Calculated properties

Compound	Space group	Theory	μ_Ce (excl. Sm 4f moments) [μ_B]
Ce2Sm2C2Br2Cl3	C2/m, no. 12	r2SCAN+rVV10	0.97